Calculated properties

Pd2Se3S (P2_1) by r2SCAN+rVV10 -> total magnetic moment 0.00 μB/formula unit
Ga2Cd2Sm (I4/mmm) by r2SCAN (remark: 4f moments left out) -> total magnetic moment 0.00 μB/formula unit
Gd3InSi (I4/mcm) by r2SCAN -> total magnetic moment 0.00 μB/formula unit
spinel Fe2CdO4 by r2SCAN+U -> total magnetic moment 0.00 μB/formula unit
Sc12Co6Si (Im-3) by r2SCAN -> total magnetic moment 0.51 μB/formula unit
Ga2Mn (P4/mmm) by r2SCAN -> total magnetic moment 0.00 μB/formula unit
Eu2O2Br (I4/mmm) by r2SCAN (remark: the magnetic order is undecided) -> total magnetic moment 13.0 μB/formula unit
In12Ti2N (P-3m1) by r2SCAN+rVV10 -> total magnetic moment 0.00 μB/formula unit
AlRhSc (Pnma) by r2SCAN -> total magnetic moment 0.00 μB/formula unit
Ag2K3F7 (Ccce) by r2SCAN -> total magnetic moment 0.00 μB/formula unit
HoAsSe (Pnma) by r2SCAN (remark: 4f moments left out) -> total magnetic moment 0.00 μB/formula unit
Mn3Fe3Co2Ni4 (P2/m) by PBEsol (remark: another spin order may be lower) -> total magnetic moment 24.58 μB/formula unit